crystal; symmetry; case; method; remark; average lattice thermal conductivity at 300 K from the Boltzmann transport equation (HSE06, mass of one element changed) [W/(m·K)]; maximum directional κ_lat at T = 300 K from the phonon BTE with HSE06 force constants and an artificial mass for one element [W/(m·K)]; smallest eigenvalue of κ_lat (HSE06, phonon BTE, T = 300 K, one element's mass altered) [W/(m·K)]; lattice thermal conductivity anisotropy ratio κ_max/κ_min at 300 K (BTE, HSE06, one element's mass changed); average isotopically pure lattice thermal conductivity at 300 K (BTE, HSE06, atomic mass of one element changed) [W/(m·K)]; HSE06 phonon BTE thermal conductivity in the a direction at 300 K with a modified mass for one atomic species [W/(m·K)]
Sr2Ru3O8; C2/m; temperature: 300, mass of: Sr, mass: 40.1; Boltzmann equation in the hybrid HSE06, with Sr's mass set to 40.1; without scattering by spins; 8.88; 11.22; 5.82; 1.93; 8.97; 5.98